DFT results

NdRh3C (space group Pm-3m), holes; HSE06; S (600 K, doping 1e+18 cm⁻³) -8 uV/K; S (600 K, doping 1e+19 cm⁻³) -8 uV/K; S (600 K, doping 1e+20 cm⁻³) -8 uV/K; S (600 K, doping 1e+21 cm⁻³) 2 uV/K
CsC4O3N2H4I (space group P-1), electrons; HSE06 + spin-orbit coupling (remark: The electrons are so heavy that they may hop rather than move in bands, which the calculation assumes); S (600 K, doping 1e+18 cm⁻³) -731 uV/K; S (600 K, doping 1e+19 cm⁻³) -532 uV/K; S (600 K, doping 1e+20 cm⁻³) -333 uV/K; S (600 K, doping 1e+21 cm⁻³) -130 uV/K
Zr3GeO8 (space group I-42m), holes; HSE06 + spin-orbit coupling; S (600 K, doping 1e+18 cm⁻³) 805 uV/K; S (600 K, doping 1e+19 cm⁻³) 607 uV/K; S (600 K, doping 1e+20 cm⁻³) 410 uV/K; S (600 K, doping 1e+21 cm⁻³) 224 uV/K
β-diantimony tetroxide (space group C2/c), holes; r2SCAN + spin-orbit coupling; S (600 K, doping 1e+18 cm⁻³) 731 uV/K; S (600 K, doping 1e+19 cm⁻³) 533 uV/K; S (600 K, doping 1e+20 cm⁻³) 336 uV/K; S (600 K, doping 1e+21 cm⁻³) 155 uV/K
LaAg3S3 (space group R-3), electrons; r2SCAN + spin-orbit coupling; S (600 K, doping 1e+18 cm⁻³) -426 uV/K; S (600 K, doping 1e+19 cm⁻³) -235 uV/K; S (600 K, doping 1e+20 cm⁻³) -85 uV/K
NdB3O6 (space group C2/c), electrons; HSE06; S (600 K, doping 1e+18 cm⁻³) -765 uV/K; S (600 K, doping 1e+19 cm⁻³) -566 uV/K; S (600 K, doping 1e+20 cm⁻³) -368 uV/K; S (600 K, doping 1e+21 cm⁻³) -170 uV/K
Ba3P6O6N8 (space group P-3), electrons; HSE06 + spin-orbit coupling; S (600 K, doping 1e+18 cm⁻³) -704 uV/K; S (600 K, doping 1e+19 cm⁻³) -506 uV/K; S (600 K, doping 1e+20 cm⁻³) -310 uV/K; S (600 K, doping 1e+21 cm⁻³) -124 uV/K
Cd4SeS3 (space group R3m), electrons as charge carriers; HSE06 + spin-orbit coupling; S (600 K, doping 1e+18 cm⁻³) -349 uV/K; S (600 K, doping 1e+19 cm⁻³) -166 uV/K; S (600 K, doping 1e+20 cm⁻³) -51 uV/K